Simulation summary

Ge2Po3 (R-3m) | r2SCAN | unit cell volume (hexagonal axes): 447.8 Å³ | number of formula units Z: 3
Sr2TiRuO6 (Fm-3m) | PBEsol | conventional cell volume (Z = 4): 472.9 Å³ | volume per atom: 11.82 Å³
ScTe2 (P-3m1) | r2SCAN+D4 | unit cell volume (Z = 1): 91.44 Å³
NbRh2Al (P4/mmm) | r2SCAN+rVV10+SOC | unit cell volume (Z = 1): 57.31 Å³
L12-ordered CuAu3 | SevenNet-0 (machine-learned potential) | unit cell volume (4 atoms): 66.48 Å³ | volume per atom: 16.62 Å³
PuSeI (Pmmn) | r2SCAN+rVV10 | volume of the unit cell (6 atoms): 222.2 Å³
Zr3Lu4O12 (P-1) | r2SCAN | unit cell volume: 241.9 Å³ | number of atoms in the cell: 19 | volume per atom: 12.73 Å³
tetragonal ZrO2 | PBE | unit-cell volume: 69.28 Å³ | number of formula units Z: 2 | volume per atom: 11.55 Å³
In6P4SbAs (Pm) | r2SCAN | unit cell volume: 331.2 Å³ | number of formula units Z: 1
PbW2Ta (Ama2) | N12 | conventional cell volume (16 atoms): 281.2 Å³
InLu5N6 (C2/m) | SevenNet-l3i5 (machine-learned potential) | cell volume V: 319.9 Å³ | number of atoms in the cell: 24
Ru2WTa3 (Imma) | PBEsol | unit cell volume: 379.0 Å³ | number of atoms in the cell: 24
α-CdSO4 | AM05 | conventional cell volume (12 atoms): 151.3 Å³
NbCs3F6 (P-1) | r2SCAN | conventional cell volume: 224.1 Å³ | number of formula units Z: 1
Zr2Ge2SO (P4mm) | PBE | conventional cell volume: 98.20 Å³ | number of formula units Z: 1
ceria (CeO2) (Fm-3m) | PET-OMat-S (machine-learned potential) | unit cell volume (12 atoms): 163.1 Å³ | volume per atom: 13.59 Å³
AlCd (R-3m) | PET-MAD-S 1.6 (machine-learned potential) (remark: doubtful: it relaxed to a cell whose proportions differ from the given one's by over 8%) | volume of the unit cell (hexagonal axes): 113.6 Å³ | number of atoms in the cell: 6
Ni3O8 (R-3) | r2SCAN | conventional cell volume (hexagonal axes): 301.6 Å³ | number of atoms in the cell: 33
γ-Si3N4 (Fd-3m) | GFN1-xTB (tight binding) | unit cell volume: 504.9 Å³ | number of formula units Z: 8 | volume per atom: 9.016 Å³
PbSnK4Se2Te2 (Pm) | PBEsol | cell volume: 392.0 Å³ | number of formula units Z: 1
MgBiF5 (Immm) | r2SCAN | volume of the conventional unit cell (Z = 2): 214.9 Å³
GaSc3N4 (I4/mmm) | PBE | volume of the conventional unit cell: 178.3 Å³ | number of formula units Z: 2
AlInSe3 (P61) | HSE06+D3 | unit cell volume: 760.5 Å³ | number of formula units Z: 6 | volume per atom: 25.35 Å³
ZrHf3 (Pm-3m) | SOGGA | cell volume: 86.50 Å³ | number of formula units Z: 1